Simulation summary

## Mo₂Ir₃Zn (space group P4/mmm, tetragonal)
r2SCAN results
E_hull: 13 meV/atom
cohesive energy: 6.01 eV atom⁻¹
total density of states (TDOS) at EF: 0.49 per eV per atom
unrenormalized Sommerfeld coefficient γ0: 6.90 mJ/(mol K²)
D_calc: 16.03 g/cm^3
formation energy with SOC: -0.315 eV atom⁻¹